Simulation summary

| formula | symmetry | method | result |
|---|---|---|---|
| V4AlC2S | P-6m2 | r²SCAN | hull distance 94 meV per atom; cohesive energy per atom 5.76 eV atom⁻¹; density of states at the Fermi level 0.65 per eV per atom; γ_bare 12.24 mJ/(mol K²); crystal density 5.15 g cm⁻³ |
| Ba2NiPdO5 | Cmc21 | r²SCAN+U | hull distance 168 meV per atom; density of states at the Fermi level 0.15 per eV per atom; γ_bare 3.15 mJ/(mol K²); crystal density 6.36 g cm⁻³ |
| TiFePt14 | P4/mmm | r²SCAN | hull distance 37 meV per atom; cohesive energy per atom 5.88 eV atom⁻¹; density of states at the Fermi level 1.01 per eV per atom; γ_bare 38.2 mJ/(mol K²); crystal density 19.51 g cm⁻³; ΔE_f with SOC -0.308 eV atom⁻¹ |
| BaPdAl4 | Cmcm | r²SCAN | hull distance 138 meV per atom; cohesive energy per atom 3.80 eV atom⁻¹; density of states at the Fermi level 0.32 per eV per atom; γ_bare 4.50 mJ/(mol K²); crystal density 4.58 g cm⁻³ |